Calculated properties

crystal & space group & theory & remark & total magnetic moment [μB/formula unit] \\
\hline
orthorhombic Ti$_6$Mo$_2$AlCo$_3$ & Cmmm & optPBE-vdW & another spin order may be lower & 0.75 \\
Sr2SnWO6 & R-3 & r2SCAN & - & 0.00 \\
monoclinic FeRh$_3$Ir & P2$_1$/m & r2SCAN & - & 0.00 \\
monoclinic Li$_3$FePtO$_5$ & P2$_1$/m & r2SCAN+U & - & 0.00 \\
monoclinic Ti$_2$Si$_2$O$_7$ & C2/m & r2SCAN & - & 0.00 \\
orthorhombic Sc$_3$BiAs & Pnma & r2SCAN & - & 0.00 \\
FeCo7 & P-6m2 & PBEsol & - & 13.27 \\
GdCuO3 & Pnma & HSE06 & the magnetic order is undecided & 0.00 \\